Computed values

The hydrogen interstitial in Ba2NdSbO6 in #148 was studied in r2SCAN with HSE06 band edges (remark: 4f levels left out), where its transition level above valence band (+1/-1) equals 3.94 eV and its transition level below conduction band (+1/-1) equals 1.79 eV.